Computed values

Within r2SCAN + SOC, ReMnF6 (space group R-3) is found to have a magnetic anisotropy energy density of -3.54 MJ/m³, an anisotropy energy E_ani of -1.3 meV per magnetic atom and a magnetic polarization J (spin only) of 0.21 T. bismuth nitride (space group Fm-3m) was studied in DFT (r2SCAN), where its mass density equals 11.10 g cm⁻³, its cohesive energy equals 2.72 eV per atom and its density of states at the Fermi level equals 0.026 per eV per atom. A vacant O site in La5O2NS4 (space group C2/m) (crystallographic site 4i, (x, y, z) = (0.5, 0, 0.09)) was studied in hybrid DFT (HSE06) (remark: further charges may be stable), where its transition level ε(+2/+1) measured from the VBM equals 1.38 eV, its transition level ε(+2/+1) measured down from the CBM equals 0.89 eV, its transition level ε(+1/0) measured from the VBM equals 2.19 eV and its transition level ε(+1/0) measured down from the CBM equals 0.09 eV. Mg2AgF5 (space group Cmcm) (+2% biaxial strain in the (001) plane, other dimensions held) was studied in DFT (PBEsol), where its computed minimum direct band gap equals 2.118 eV. Electron carriers in dicalcium magnesium disilicate (space group P-42_1m) was studied in r2SCAN + SOC, where its Seebeck coefficient (1e+18 cm⁻³ doping, 600 K) equals -494 μV K⁻¹, its Seebeck coefficient (1e+19 cm⁻³ doping, 600 K) equals -299 μV K⁻¹ and its Seebeck coefficient (1e+20 cm⁻³ doping, 600 K) equals -125 μV K⁻¹. Within DFT (r2SCAN), Mg2MoO7Se (space group P2_1) (temperature: 600 K) is found to have a frequency below which phonons contribute 50% of κ_L of 49 1/cm and a frequency below which phonons contribute 90% of κ_L of 322 1/cm. Within DFT (PBEsol), SnPt2Y2 (space group Immm) is found to have a DOS near E_F (about ±0.2 eV) of 0.645 states/eV per atom, a polycrystalline shear modulus in the Voigt-Reuss-Hill approximation of 38.08 GPa, a Young's modulus (Voigt–Reuss–Hill average) of 103.3 GPa, a polarization-averaged intraband plasma energy of 4.076 eV, a product of resistivity and electron mean free path, averaged over directions of 15.89 10⁻¹⁶ Ω m² and a ν_H of 0.357. BiAgSrBa (space group F-43m) (+2% biaxial strain parallel to (111), zero out-of-plane strain) was studied in LAK, where its strain energy E_s equals 5.317 meV atom⁻¹ and its mean in-plane normal stress in the tension-positive convention equals 1.179 GPa. Within r2SCAN+rVV10, NdRbSe4 (space group P4/nbm) is found to have an effective mass of electrons in the (001) plane of 0.35 m_e and an electron effective mass along c of 3.0 m_e. Within r2SCAN+rVV10, the Co2FeAl (111) (Fm-3m)/Mg (0001) (P6_3/mmc) interface is found to have a W_sep of 2.67 J m⁻², a shortest film–substrate distance of 2.48 Å and an interfacial contact potential of 0.319 eV. CrRhGeO6 (space group P42nm) was studied in r2SCAN+U, where its average QTAIM atomic volume of Cr equals 7.0 Å3, its average QTAIM atomic volume of Rh equals 10.4 Å3, its average QTAIM atomic volume of Ge equals 6.1 Å3 and its average QTAIM atomic volume of O equals 10.7 Å3. PbCdBe2Se4 (space group I-4) was studied in DFT (PBEsol), where its atomic volume equals 23.3 Å3/atom. Within DFT (PBEsol), CdCa2SeO6 (space group R-3) (remark: without LO-TO splitting) is found to have an ω_max(Γ) of 682 1/cm. Within DFT (PBEsol), RuLiO3(11-20) surface (space group R3c) (t_film = 7.5 Å) is found to have a computed band gap E_g of 0.00 eV. alpha-strontium metatantalate was studied in hybrid DFT (HSE06), where its computed lowest direct bandgap equals 4.86 eV. Measurements on it find a band gap of 4.4 eV (orthorhombic). Within r2SCAN+rVV10, LaLiSb2 (space group P4/nmm) is found to have an electric field gradient V_zz at Li of -0.01 ×10²¹ V/m², an electric field gradient V_zz at La of 7.30 ×10²¹ V/m², an asymmetry parameter of the electric field gradient at La of 0.00, an absolute value of eQV_zz/h at the lanthanum nucleus of 36.3 MHz and a highest ν_NQR(La) of 7.79 MHz. Within r2SCAN+U, NaTl2NpBr6 (space group P21/c) is found to have an average QTAIM atomic volume of Na of 9.8 Å3, an average QTAIM atomic volume of Tl of 33.1 Å3, an average QTAIM atomic volume of Np of 22.0 Å3 and an average QTAIM atomic volume of Br of 41.1 Å3. MoVGaO6 (space group P4_2nm) was studied in r2SCAN+U, where its largest local spin moment inside an integration sphere equals 0.84 Bohr magnetons and its energy difference E_non-AM − E_AM between the most stable non-altermagnetic and altermagnetic orders equals -2.7 meV per magnetic atom. Within DFT (r2SCAN), Hf3GeO8 (space group I-42m) is found to have a formation energy per atom of -3.30 eV per atom. Within DFT (r2SCAN), LiMg2AtO6 (space group R3) is found to have a mass density of 5.30 g cm⁻³ and a formation energy per atom including spin-orbit coupling of -1.546 eV per atom. Within r2SCAN+D4, lorandite (TlAsS2) is found to have a formation energy per atom of -0.34 eV per atom. Within DFT (r2SCAN), strontium peroxide (space group C2/c) is found to have an elastic constant C46 of -5.2 GPa. Within LAK, ordered Ta3Ga0.5Al0.5 (space group P-6m2) is found to have a DOS near E_F (about ±0.2 eV) of 1.121 states/eV per atom. Within r2SCAN and r2SCAN+rVV10, Ag3AsSe4 (space group Pmn2_1) is found to have a highest polar longitudinal optical phonon frequency of 283 1/cm.